Simulation summary

compound; symmetry; functional; remark; net magnetic moment [μB per formula unit]
PtAl4Ge5; R-3m; r2SCAN; -; 0.00
Li2B4O7 (lithium tetraborate); C2; r2SCAN; -; 0.00
Tb6HgSe4; Cmcm; r2SCAN+rVV10; 4f moments left out; 0.00
ZnMnVN3; C2221; r2SCAN; -; 0.00
full-Heusler YPd2Sb; -; r2SCAN; -; 0.00
ThIr2In; P63/mmc; r2SCAN; -; 0.00
Gd5Y3O12; I212121; r2SCAN; the magnetic order is undecided; 7.0
Ba2LuO3(O2); P4/mmm; r2SCAN; the magnetic order is undecided; 1.00
Ti4Ir3; P-1; r2SCAN; -; 0.00
Co4Fe3Ni; P-6m2; PBEsol; another spin order may be lower; 13.94
TaTe4I; P-1; r2SCAN+rVV10; -; 0.00
Mg15PdHf16N32; I-4m2; r2SCAN; -; 0.00